First-principles data

When a S antisite on the Se site (S_{Se}) in Cd3SeS2 in Fdd2 is calculated with DD-RSH-CAM (remark: further charges may be stable), the (2+/0) level relative to the valence band maximum is 0.00 eV and the (2+/0) level's depth below the conduction band minimum is 2.42 eV.

When a vanadium antisite on the Zn site in Zn2VN3 in Cmc21 is calculated with DD-RSH-CAM (remark: further charges may be stable), the (2+/+) level relative to the valence band maximum is 1.46 eV, the (2+/+) level's depth below the conduction band minimum is 1.30 eV and the (+/0) level relative to the valence band maximum is 1.98 eV.

When F on S's site in CdAlSbS in R3m is calculated with HSE06 (remark: further charges may be stable), the (+/-) level relative to the valence band maximum is 0.99 eV and the (+/-) level's depth below the conduction band minimum is 0.05 eV.

When a missing N atom (v_{N}) in thorium nitride iodide in P4/nmm is calculated with r2SCAN+rVV10 with HSE06 band edges (remark: further charges may be stable), the (3+/2+) level relative to the valence band maximum is 1.07 eV, the (3+/2+) level's depth below the conduction band minimum is 2.64 eV, the (2+/+) level relative to the valence band maximum is 2.01 eV and the (2+/+) level's depth below the conduction band minimum is 1.71 eV.